First-principles data

Ca2ZnN2 (I4/mmm); r2SCAN+SOC; magnitude of the valence-band spin splitting 0.00 meV; linear spin-splitting coefficient for holes 0.00 eV Å; spin-splitting energy ΔE (CB) 0.00 meV; conduction band spin splitting parameter α$_{c}$ 0.00 eV Å
BaSbF$_{5}$ (Pbcm, orthorhombic); r2SCAN+SOC; magnitude of the valence-band spin splitting 0.00 meV; linear spin-splitting coefficient for holes 0.00 eV Å; spin-splitting energy ΔE (CB) 0.00 meV; conduction band spin splitting parameter α$_{c}$ 0.00 eV Å
TeSe$_{2}$ (P2, monoclinic); r2SCAN+SOC; magnitude of the valence-band spin splitting 160 meV; spin-splitting energy ΔE (CB) 20 meV
CsV$_{2}$O$_{13}$I$_{3}$ (Ima2, orthorhombic); r2SCAN+SOC; magnitude of the valence-band spin splitting 2 meV; spin-splitting energy ΔE (CB) 0.00 meV
TiSrN$_{2}$ (P4/nmm, tetragonal); r2SCAN+SOC; magnitude of the valence-band spin splitting 0.00 meV; linear spin-splitting coefficient for holes 0.00 eV Å; spin-splitting energy ΔE (CB) 0.00 meV; conduction band spin splitting parameter α$_{c}$ 0.00 eV Å
La2H2I3Cl (P3m1); r2SCAN+SOC; magnitude of the valence-band spin splitting 10 meV; spin-splitting energy ΔE (CB) 0.00 meV
C$_{14}$H$_{14}$F$_{3}$NO$_{3}$ (P-1, triclinic); r2SCAN+SOC; magnitude of the valence-band spin splitting 0.00 meV; linear spin-splitting coefficient for holes 0.00 eV Å; spin-splitting energy ΔE (CB) 0.00 meV; conduction band spin splitting parameter α$_{c}$ 0.00 eV Å
NaCsGeF$_{6}$ (Pbcm, orthorhombic); r2SCAN+SOC; magnitude of the valence-band spin splitting 0.00 meV; linear spin-splitting coefficient for holes 0.00 eV Å; spin-splitting energy ΔE (CB) 0.00 meV; conduction band spin splitting parameter α$_{c}$ 0.00 eV Å
C$_{14}$H$_{10}$O$_{4}$S$_{2}$ (C2/c, monoclinic); r2SCAN+SOC; magnitude of the valence-band spin splitting 0.00 meV; linear spin-splitting coefficient for holes 0.00 eV Å; spin-splitting energy ΔE (CB) 0.00 meV; conduction band spin splitting parameter α$_{c}$ 0.00 eV Å
ordered Cs$_{0.2}$Na$_{0.8}$Br (C2/m, monoclinic); r2SCAN+SOC; magnitude of the valence-band spin splitting 0.00 meV; linear spin-splitting coefficient for holes 0.00 eV Å; spin-splitting energy ΔE (CB) 0.00 meV; conduction band spin splitting parameter α$_{c}$ 0.00 eV Å
ordered Cd$_{0.75}$Zn$_{0.25}$Cl$_{2}$ (R-3m, rhombohedral); r2SCAN+SOC; magnitude of the valence-band spin splitting 0.00 meV; linear spin-splitting coefficient for holes 0.00 eV Å; spin-splitting energy ΔE (CB) 0.00 meV; conduction band spin splitting parameter α$_{c}$ 0.00 eV Å
SrCs$_{2}$I$_{4}$ (C2/m, monoclinic); r2SCAN+SOC; magnitude of the valence-band spin splitting 0.00 meV; linear spin-splitting coefficient for holes 0.00 eV Å; spin-splitting energy ΔE (CB) 0.00 meV; conduction band spin splitting parameter α$_{c}$ 0.00 eV Å